rhombohedral Au$_{2}$BiSb$_{3}$ (space group R$\bar{3}$) by r2SCAN+rVV10 → interband imaginary permittivity ε″ at 3 eV 18, interband imaginary permittivity ε″ at 5 eV 5.0